With r²SCAN, we obtain for tetragonal Ca2HfO4 (I4/mmm, No. 139) a cell volume of 197.9 Å³ and a number of formula units Z of 2.

Calculations on trigonal NaLiCuF6 (P312, No. 149) with SevenNet-0 (machine-learned potential) yield a cell volume of 111.1 Å³, a number of formula units Z of 1 and a volume per atom of 12.34 Å³.